{"formula": "Zn8TeSe7", "sg": "F-43m, no. 216", "xc": "r2SCAN", "rms displacement along one axis (Zn, 0 K) [pm]": 4.9, "rms displacement along one axis (Zn, 300 K) [pm]": 11.2, "rms displacement along one axis (Se, 0 K) [pm]": 4.2, "rms displacement along one axis (Se, 300 K) [pm]": 9.5, "rms displacement along one axis (Te, 0 K) [pm]": 3.8, "rms displacement along one axis (Te, 300 K) [pm]": 9.6}
{"formula": "wurtzite CdS", "sg": "P63mc", "xc": "r2SCAN", "rms displacement along one axis (S, 0 K) [pm]": 5.4, "rms displacement along one axis (S, 300 K) [pm]": 12.5, "rms displacement along one axis (Cd, 0 K) [pm]": 4.7, "rms displacement along one axis (Cd, 300 K) [pm]": 13.9}